First-principles data

## Ti4B3C (#8)
SevenNet-l3i5 (machine-learned potential) results
heat of formation: -0.81 eV/atom

## Cd7S2Se2Te3 (R3m)
PBEsol+D3(BJ) results
remark: doubtful: it includes the strain energy of another functional's geometry
heat of formation: -0.38 eV/atom